When Ba₂SrIn₂Bi₄ (C2/m, No. 12) is calculated with r2SCAN+rVV10, the Bi 6s-band center vs. E_F (occupied states) is -11.07 eV, the electron occupation of the 6p subshell per bismuth atom is 4.0 and the Bi 6p-band center vs. E_F (occupied states) is -2.44 eV.
When amorphous Cu51Ti36Zr13 is calculated with r2SCAN (remark: a learned potential made the glass), the mass per unit volume is 6.752 g/cm^3, the CN_avg is 12.1, the average nearest-neighbor bond length is 2.769 Å and the formation energy is 0.00105 eV atom⁻¹.
When a-SiO₂-ZrO₂-B₂O₃ (molar ratio 62.6:25.7:11.7) is calculated with r2SCAN+rVV10 (remark: a learned potential made the glass; this method failed its lab check; its conductivities tend to be low), the thermal conductivity at 100 K from Allen-Feldman theory is 0.376 W/mK, the thermal conductivity at 150 K from Allen-Feldman theory is 0.495 W/mK, the thermal conductivity at 200 K from Allen-Feldman theory is 0.576 W/mK, the thermal conductivity at 250 K from Allen-Feldman theory is 0.634 W/mK, the thermal conductivity at 400 K from Allen-Feldman theory is 0.741 W/mK and the thermal conductivity at 500 K from Allen-Feldman theory is 0.782 W/mK.
We ran PET-OMat-S (machine-learned potential) on Hf₂ZnNi₃Al₂ (P-4m2, No. 115) and found that its Voigt–Reuss–Hill shear modulus is 42.04 GPa, its Hill Young's modulus E_H is 115.1 GPa, its elastic stiffness constant C11 is 215.0 GPa, its elastic stiffness constant C12 is 97.82 GPa, its elastic stiffness constant C13 is 125.8 GPa and its elastic stiffness constant C33 is 182.3 GPa.